| Formula | Symmetry | Method | Mean distance from the Ti site to its 6 nearest neighbours [Å] |
|---|---|---|---|
| Mo3TiSe6Te2 | Cm | r²SCAN+D3(BJ) | 2.646 |